Computed values

Compound; Symmetry; Case; Functional; Remark; Result
Sm4O4Se3; Amm2, #38; conduction electrons; r2SCAN with spin–orbit coupling; -; "(PF/τ)_max (300 K) 18 ×10¹⁰ W/(m K² s); (PF/τ)_max (600 K) 47 ×10¹⁰ W/(m K² s); (PF/τ)_max (900 K) 77 ×10¹⁰ W/(m K² s)"
IrAl3; P63/mmc; electrons; r2SCAN with spin–orbit coupling; The undoped crystal's own electrons and holes change the coefficient by 10 μV/K or more up to 10²¹ per cm³ at 300 K, up to 10²¹ at 600 K and up to 10²¹ at 900 K, and the second set's often at heavier doping and lower temperature too. Those values hang on the overlap, and on giving electrons and holes the same relaxation time. HSE06 gives these bands no gap; "Seebeck coefficient (1e+18 cm⁻³ doping, 900 K) -7 uV/K; Seebeck coefficient (1e+19 cm⁻³ doping, 900 K) -7 uV/K; Seebeck coefficient (1e+20 cm⁻³ doping, 900 K) -7 uV/K; Seebeck coefficient (1e+21 cm⁻³ doping, 900 K) -7 uV/K"
Ti8Co3Ag; P4/mmm; -; DFT (r2SCAN); -; "d(log moment)/d(log volume) 2.23; B 133 GPa"
hexagonal lanthanum oxysulfide; -; holes; r2SCAN with spin–orbit coupling; -; "Seebeck coefficient (1e+18 cm⁻³ doping, 600 K) 714 uV/K; Seebeck coefficient (1e+19 cm⁻³ doping, 600 K) 516 uV/K; Seebeck coefficient (1e+20 cm⁻³ doping, 600 K) 322 uV/K; Seebeck coefficient (1e+21 cm⁻³ doping, 600 K) 148 uV/K"
K2Na3SiP3; Pnma; -; hybrid DFT (HSE06); -; "theoretical minimum direct band gap 1.56 eV; theoretical E_gap with SO coupling 1.52 eV"
niobium selenide (Nb3Se4); P63/m, #176; Lu atom occupying a Nb lattice site (LuNb), site fraction 1/12; DFT (r2SCAN); -; "cell parameter a 10.23 Å; unit-cell parameter c 3.534 Å; mean dopant-site bond length (CN = 8) 2.901 Å; relative change in volume per atom 3.063 %"
intermetallic Ti2Zn; Cmcm, #63; -; DFT (r2SCAN); -; average interband contribution to Im(ε) in the 800–2500 nm range 34
C14 Co2Mg; -; -; DFT (r2SCAN); -; "11 component of the elastic stiffness tensor in Voigt notation 207 GPa; 12 component of the elastic stiffness tensor in Voigt notation 91.0 GPa; 13 component of the elastic stiffness tensor in Voigt notation 72.6 GPa; 33 component of the elastic stiffness tensor in Voigt notation 219 GPa; 44 component of the elastic stiffness tensor in Voigt notation 43.9 GPa"
intermetallic NiAu8; I4/mmm, #139; -; DFT (r2SCAN); -; total magnetic moment per atom 0.0 μ_B/atom
manganese tin telluride (MnSnTe4); P2/m, #10; -; r2SCAN+rVV10; -; atomic volume 30 Å³ per atom
Mg2CdZnTe4; P-4m2; -; DFT (PBEsol); doubtful: two programs disagree under PBEsol; birefringence (ne − no) -0.048
K3Ir2H9; P63/mmc; -; DFT (r2SCAN); -; "B/G 1.92; longitudinal sound velocity 2.94 km/s; shear wave velocity 1.63 km/s; average elastic wave velocity vm 1.82 km/s; Debye temperature TD 222 K; κL,min 0.58 W/m·K"